Within r2SCAN with HSE06's shift, amorphous In82Ga9Si9 oxide (remark: a learned potential made the glass) is found to have an optical constant n at 633 nm of 2.052. SrTa2O3(PO4)2 [R-3m] was studied in r2SCAN, where its average atomic basin volume of strontium from Bader analysis equals 17.7 Å³, its average atomic basin volume of tantalum from Bader analysis equals 9.0 Å³, its average atomic basin volume of phosphorus from Bader analysis equals 2.8 Å³ and its average atomic basin volume of oxygen from Bader analysis equals 16.0 Å³. Within r2SCAN with HSE06 band edges, a fluorine atom occupying an oxygen lattice site in orthorhombic perovskite YGaO3 (8d site (0.2, 0.55, 0.7), growth conditions most favorable to the defect) is found to have an E_form (EF at midgap) of 0.10 eV. Sr2MgReO6 [I4/m] was studied in r2SCAN, where its resistivity–mean free path product along the worst axis equals 35.3 ×10⁻¹⁶ Ω m² and its spin polarization of the current equals 100 %. Within r2SCAN, lanthanum disilicate (La2Si2O7) [P1] is found to have a specific isochoric heat capacity cv at T = 298 K of 0.431 J/(g K). Ca2Au [I4/mmm] (lattice fixed to that of Ca2Rh) was studied in PBEsol (remark: doubtful), where its density of states within about 0.2 eV of the Fermi energy equals 0.687 states/eV per atom. Within r2SCAN, L21 Co2FeGe is found to have a density of 8.82 g/cm3, an energy relative to competing phases of -23 meV per atom, an atomization energy per atom of 4.70 eV per atom and an electronic DOS g(EF) of 0.15 per eV per atom. CaLaSbTe [R3m] was studied in r2SCAN+rVV10, where its band gap pressure coefficient equals -61.8 meV/GPa, its calculated bandgap volume deformation potential αV equals 2.85 eV, its calculated dE_g^dir/d ln V equals 2.14 eV and its bulk modulus of elasticity equals 46.2 GPa. Nb5Ge3C [P63/mcm] was studied in r2SCAN, where its Im ε_inter at ħω = 3 eV equals 16 and its Im ε_inter at ħω = 5 eV equals 13. NH4CrCl3 [Cc] was studied in HSE06+D3, where its total magnetic moment per atom equals 0.00 Bohr magnetons per atom. Within r2SCAN, TiTaWRu [P4mm] is found to have a small-sphere absorption in water over the 400–700 nm range of 11 μm²/μm³ and a small-sphere absorption in water over the 700–1350 nm range of 4.2 μm²/μm³. Nb2Mn3Ni [P6_3/mmc] was studied in r2SCAN, where its G-modulus equals 93.6 GPa, its modulus of elasticity equals 228 GPa, its Poisson ratio equals 0.22, its density equals 7.96 g/cm3, its bulk modulus of elasticity equals 131 GPa and its universal elastic anisotropy (AU) equals 0.11.